According to r2SCAN, NbRhAs2 (Pnma, orthorhombic) has a volume per atom of 16 Å^3/atom. According to r2SCAN+U, Co3O5F (P2/m, monoclinic) has a volume per atom of 9 Å^3/atom. At the r2SCAN+U level, FeRh2IrO8 (Cmmm, orthorhombic) shows a volume per atom of 10 Å^3/atom. At the r2SCAN level, ordered GaSb0.25As0.75 (Pm, monoclinic) shows a volume per atom of 24 Å^3/atom. At the r2SCAN+rVV10 level, Y3SnTe2 (C2/c) shows a volume per atom of 29 Å^3/atom. According to r2SCAN+U, CaCuO2 (Cmmm, orthorhombic) has a volume per atom of 12 Å^3/atom. At the r2SCAN+rVV10 level, RbPuGeTe3 (P21/m, monoclinic) shows a volume per atom of 37 Å^3/atom. At the r2SCAN level, PbSn4Se5 (C2/m, monoclinic) shows a volume per atom of 28 Å^3/atom. At the r2SCAN level, La4CTe (C2/c, monoclinic) shows a volume per atom of 31 Å^3/atom. At the r2SCAN level, NiPt8Al2 (C2/m) shows a volume per atom of 15 Å^3/atom. According to r2SCAN, Th2SiN2 (I4/mmm, tetragonal) has a volume per atom of 21 Å^3/atom. According to r2SCAN, Pd5AgP (P4/mmm) has a volume per atom of 15 Å^3/atom. According to HSE06, Sr3CaPb2Sn2O12 (P1, triclinic) has a volume per atom of 14 Å^3/atom. At the HSE06 level, HfNi4S4 (I-42m, tetragonal) shows a volume per atom of 16 Å^3/atom. According to r2SCAN, Sr2CaPt7Si2 (R-3m, rhombohedral) has a volume per atom of 19 Å^3/atom. At the r2SCAN level, Ga2Nb3O8 (P63mc, hexagonal) shows a volume per atom of 11 Å^3/atom. At the r2SCAN level, ordered Hf0.5Ti0.5Ni (R-3m, rhombohedral) shows a volume per atom of 15 Å^3/atom. According to r2SCAN, MoAl (Fd-3m, cubic) has a volume per atom of 15 Å^3/atom. At the r2SCAN level, Tm3Y13O24 (P1) shows a volume per atom of 15 Å^3/atom. According to r2SCAN+U, InVF4 (C2/c) has a volume per atom of 15 Å^3/atom. According to r2SCAN, InAl3BAs5 (R3m, rhombohedral) has a volume per atom of 22 Å^3/atom. At the r2SCAN level, Sr2Ir2Zn (Immm, orthorhombic) shows a volume per atom of 23 Å^3/atom. At the r2SCAN+U level, a disordered solid solution of CrxRu1−xO2 (x = 0.25) (P42/mnm, tetragonal) shows a volume per atom of 10 Å^3/atom. According to r2SCAN, SrCaCoN2 (C2/m, monoclinic) has a volume per atom of 17 Å^3/atom.